DFT results

1. 1T-NiTe2 (space group P-3m1): r2SCAN+rVV10 net magnetic moment 0.00 μB per formula unit
2. Rb2PdPb5 (space group Cmcm): r2SCAN+rVV10 net magnetic moment 0.00 μB/formula unit
3. NaPuCO5 (space group P63/mmc): PBE0 (remark: other calculations of this phase find no net moment) net magnetic moment 3.00 μB per formula unit
4. HfPdCo (space group I4mm): DFT (LDA) (remark: another spin order may be lower) total spin moment per formula unit 0.87 μB
5. Ni2Zn2Al (space group I4/mmm): BEEF-vdW total spin moment 0.00 μB/formula unit
6. IrNi4 (space group I4/mmm): DFT-PBEsol magnetic moment 1.75 μB per formula unit
7. K3AgCoO4 (space group C2): DFT-r2SCAN total spin moment 0.00 μB/formula unit
8. ZnInGeAs3 (space group C2221): r2SCAN+rVV10 net magnetic moment 0.00 μB/formula unit
9. VSiO(PO4)2 (space group P4/ncc): r2SCAN+U (remark: the magnetic order is undecided) total magnetic moment 0.00 μB per formula unit
10. TlAgMnTe2 (space group I-4m2): r2SCAN+rVV10 total magnetic moment 0.00 μB per formula unit
11. Ba2TbNbO6 (space group I4/m): TASK (remark: other calculations of this phase find no net moment) total magnetic moment per formula unit 6.0 μB
12. Li2Cr3(P2O7)2 (space group P-1): r2SCAN+U total magnetic moment per formula unit 0.00 μB